Simulation summary

Y₂Ni₃AgGe₄ (No. 115)
functional: r²SCAN
energy above the hull (EAH): 46 meV per atom
E_coh per atom: 4.67 eV atom⁻¹
density of states at the Fermi level: 0.41 per eV per atom
bare Sommerfeld coefficient: 9.8 mJ/(mol K²)
ρ: 7.51 g cm⁻³

ortho-II Ba₄Y₂Cu₆O₁₃
functional: r²SCAN
energy above the hull (EAH): 4 meV per atom
E_coh per atom: 5.16 eV atom⁻¹
density of states at the Fermi level: 0.26 per eV per atom
bare Sommerfeld coefficient: 15.2 mJ/(mol K²)
ρ: 6.28 g cm⁻³

CrCoB (Fmmm)
functional: r²SCAN
energy above the hull (EAH): 106 meV per atom
E_coh per atom: 4.98 eV atom⁻¹
density of states at the Fermi level: 0.46 per eV per atom
bare Sommerfeld coefficient: 3.24 mJ/(mol K²)
ρ: 7.36 g cm⁻³

Ti8Mo2Rh (C2/m)
functional: r²SCAN
energy above the hull (EAH): 31 meV per atom
E_coh per atom: 5.12 eV atom⁻¹
density of states at the Fermi level: 0.98 per eV per atom
bare Sommerfeld coefficient: 25.4 mJ/(mol K²)
ρ: 6.33 g cm⁻³

Ti2Ta2Nb3 (C2/m)
functional: r²SCAN
energy above the hull (EAH): 54 meV per atom
E_coh per atom: 6.32 eV atom⁻¹
density of states at the Fermi level: 1.56 per eV per atom
bare Sommerfeld coefficient: 25.83 mJ/(mol K²)
ρ: 9.84 g cm⁻³
formation energy with SOC: 0.048 eV atom⁻¹

Sn₂Sb (No. 139)
functional: r2SCAN+rVV10
energy above the hull (EAH): 193 meV per atom
E_coh per atom: 3.06 eV atom⁻¹
density of states at the Fermi level: 0.46 per eV per atom
bare Sommerfeld coefficient: 3.27 mJ/(mol K²)
ρ: 7.34 g cm⁻³
formation energy with SOC: 0.189 eV atom⁻¹

Fr2AgPbF6 (Fm-3m)
functional: r²SCAN
energy above the hull (EAH): 6 meV per atom
density of states at the Fermi level: 0.16 per eV per atom
bare Sommerfeld coefficient: 3.8 mJ/(mol K²)
ρ: 7.28 g cm⁻³
formation energy with SOC: -2.329 eV atom⁻¹

Mn₂WSi (No. 225)
functional: r²SCAN
energy above the hull (EAH): 127 meV per atom
E_coh per atom: 4.91 eV atom⁻¹
density of states at the Fermi level: 0.25 per eV per atom
bare Sommerfeld coefficient: 2.36 mJ/(mol K²)
ρ: 11.25 g cm⁻³
formation energy with SOC: -0.125 eV atom⁻¹

ZnMn₂Se₄ (No. 227)
functional: r²SCAN
energy above the hull (EAH): 33 meV per atom
E_coh per atom: 3.35 eV atom⁻¹
density of states at the Fermi level: 0.39 per eV per atom
bare Sommerfeld coefficient: 6.37 mJ/(mol K²)
ρ: 5.39 g cm⁻³

La₃Ir₇Ga₂ (No. 166)
functional: r²SCAN
energy above the hull (EAH): 0.0 meV per atom
E_coh per atom: 6.38 eV atom⁻¹
density of states at the Fermi level: 0.59 per eV per atom
bare Sommerfeld coefficient: 16.7 mJ/(mol K²)
ρ: 14.36 g cm⁻³
formation energy with SOC: -0.762 eV atom⁻¹

Ca5MgCu (P4/mmm)
functional: r²SCAN
energy above the hull (EAH): 91 meV per atom
E_coh per atom: 2.26 eV atom⁻¹
density of states at the Fermi level: 0.96 per eV per atom
bare Sommerfeld coefficient: 15.89 mJ/(mol K²)
ρ: 2.04 g cm⁻³

LaZn2Ge2 (I4/mmm)
functional: r²SCAN
energy above the hull (EAH): 22 meV per atom
E_coh per atom: 3.44 eV atom⁻¹
density of states at the Fermi level: 0.38 per eV per atom
bare Sommerfeld coefficient: 4.50 mJ/(mol K²)
ρ: 6.94 g cm⁻³

Ta₂Ni₉Ge (No. 123)
functional: r²SCAN
energy above the hull (EAH): 54 meV per atom
E_coh per atom: 5.39 eV atom⁻¹
density of states at the Fermi level: 0.69 per eV per atom
bare Sommerfeld coefficient: 19.7 mJ/(mol K²)
ρ: 11.35 g cm⁻³
formation energy with SOC: -0.260 eV atom⁻¹

BaRhPdSi₂ (No. 119)
functional: r²SCAN
energy above the hull (EAH): 95 meV per atom
E_coh per atom: 4.95 eV atom⁻¹
density of states at the Fermi level: 0.64 per eV per atom
bare Sommerfeld coefficient: 7.55 mJ/(mol K²)
ρ: 6.30 g cm⁻³

Ca₄AsP₂ (No. 122)
functional: r²SCAN
energy above the hull (EAH): 68 meV per atom
E_coh per atom: 3.85 eV atom⁻¹
density of states at the Fermi level: 0.77 per eV per atom
bare Sommerfeld coefficient: 12.74 mJ/(mol K²)
ρ: 2.92 g cm⁻³

Mg₂Pd₂Sn (No. 127)
functional: r²SCAN
energy above the hull (EAH): 64 meV per atom
E_coh per atom: 3.53 eV atom⁻¹
density of states at the Fermi level: 0.31 per eV per atom
bare Sommerfeld coefficient: 3.70 mJ/(mol K²)
ρ: 7.06 g cm⁻³
formation energy with SOC: -0.551 eV atom⁻¹

Fe₃Au₂ (No. 139)
functional: r²SCAN
energy above the hull (EAH): 29 meV per atom
E_coh per atom: 4.14 eV atom⁻¹
density of states at the Fermi level: 0.44 per eV per atom
bare Sommerfeld coefficient: 5.15 mJ/(mol K²)
ρ: 13.06 g cm⁻³
formation energy with SOC: 0.019 eV atom⁻¹

Ca₈Ir₂Ga (No. 12)
functional: r²SCAN
energy above the hull (EAH): 69 meV per atom
E_coh per atom: 3.35 eV atom⁻¹
density of states at the Fermi level: 0.82 per eV per atom
bare Sommerfeld coefficient: 21.2 mJ/(mol K²)
ρ: 3.99 g cm⁻³
formation energy with SOC: -0.265 eV atom⁻¹

BaZn3P3 (Pm-3n)
functional: r²SCAN
energy above the hull (EAH): 58 meV per atom
E_coh per atom: 3.00 eV atom⁻¹
density of states at the Fermi level: 0.15 per eV per atom
bare Sommerfeld coefficient: 2.45 mJ/(mol K²)
ρ: 4.72 g cm⁻³

Y₃ZrN₄ (No. 65)
functional: r²SCAN
energy above the hull (EAH): 6 meV per atom
E_coh per atom: 6.62 eV atom⁻¹
density of states at the Fermi level: 0.15 per eV per atom
bare Sommerfeld coefficient: 2.80 mJ/(mol K²)
ρ: 6.21 g cm⁻³

Ca₂Cu₇Al₃ (No. 10)
functional: r²SCAN
energy above the hull (EAH): 5 meV per atom
E_coh per atom: 3.77 eV atom⁻¹
density of states at the Fermi level: 0.45 per eV per atom
bare Sommerfeld coefficient: 12.6 mJ/(mol K²)
ρ: 5.34 g cm⁻³

Eu₂CuAuBi₂ (No. 156)
functional: r2SCAN+rVV10
energy above the hull (EAH): 45 meV per atom
E_coh per atom: 3.68 eV atom⁻¹
density of states at the Fermi level: 0.14 per eV per atom
bare Sommerfeld coefficient: 1.92 mJ/(mol K²)
ρ: 10.34 g cm⁻³
formation energy with SOC: -0.689 eV atom⁻¹

Sr₃Cu₄Zn₂ (No. 12)
functional: r²SCAN
energy above the hull (EAH): 45 meV per atom
E_coh per atom: 2.76 eV atom⁻¹
density of states at the Fermi level: 0.48 per eV per atom
bare Sommerfeld coefficient: 10.26 mJ/(mol K²)
ρ: 5.17 g cm⁻³

Sc₂Pd₆B (No. 123)
functional: r²SCAN
energy above the hull (EAH): 50 meV per atom
E_coh per atom: 5.07 eV atom⁻¹
density of states at the Fermi level: 0.46 per eV per atom
bare Sommerfeld coefficient: 9.81 mJ/(mol K²)
ρ: 9.03 g cm⁻³